DFT results

According to r2SCAN, with HSE06's ε∞, Ca₅V₃O₁₃ [P6₃/m] has a low-frequency dielectric constant of 10.